tetragonal CaAu$_{2}$Si$_{2}$(103) surface [I4/mmm], Au termination above Si by r²SCAN => tensile surface stress averaged over directions 0.3 N/m
CoBe5 [F-43m], (100) surface, ending in half a plane of Be over 2 Be by r²SCAN => tensile surface stress averaged over directions -0.4 N/m